Simulation summary

Calculations on a Pt(111)/Sc2Si2O7(110) stack with r²SCAN+rVV10 with HSE06 band edges yield an n-type Schottky barrier of 2.82 eV.

With r²SCAN, we obtain for cesium peroxide [#64] a unit-cell edge length a of 7.554 angstrom, a cell parameter along the b axis of 7.707 angstrom, a lattice constant c of 7.216 angstrom, a density ρ of 4.709 g/cc, a mean nearest-neighbor separation of 2.228 angstrom and a shortest bond length from O to its first coordination sphere of 1.494 angstrom. Experiment gives CsO (orthorhombic, Immm) a density of 4.7 g/cm³.

Calculations on MgTiPd2 [#65] with r²SCAN yield a calculated electronic band gap of 0.0 eV.

Calculations on IrPd3Al4 [#146] with r²SCAN yield a ΔHf of -0.9 eV/atom.

Calculations on the NaICl2 (11-20) surface [#194] (film 10.9 angstroms in thickness) with PBEsol yield a calculated lowest direct band-gap energy E_dir of 1.506 eV.

With PBE0, we obtain for the complex formed by a nitrogen substitutional on oxygen and a germanium substitutional on aluminum in alpha-aluminum oxide [#167] (remark: Ge_Al–N_O(+4) may not be converged) a pairing energy for Ge_Al¹⁺ + N_O³⁺ ⇌ (Ge_Al-N_O)⁴⁺ (isolated defects minus complex) of -1.11 eV.

With vdW-DF-cx, we obtain for the Ta2MoGe2Si4 (001) surface [#5] (film 19.8 angstroms in thickness) (remark: doubtful: it includes the strain energy of another functional's geometry) an E_surf of 2.2 J/m^2.

Calculations on CrSI [Pmmn] with r²SCAN+rVV10 yield an EFG tensor eigenvalue Vzz for Cr of -0.86 ×10²¹ V/m², an EFG asymmetry (Cr) of 0.52, a magnitude of the Cr quadrupole coupling constant of 3.13 MHz, a position of the highest-frequency peak in the chromium NQR spectrum of 1.63 MHz, an EFG tensor eigenvalue Vzz for S of -1.86 ×10²¹ V/m² and an EFG asymmetry (S) of 0.58.